Calculated properties

At the DFT (r2SCAN) level, BaMo2P2 in Immm, no. 71 shows a cell volume of 208.1 Å³ and a number of formula units Z of 2.
At the MACE-MPA-0 (machine-learned potential) level, CoNiSi4 in P4/mmm, no. 123 shows a cell volume (6 atoms) of 78.82 Å³.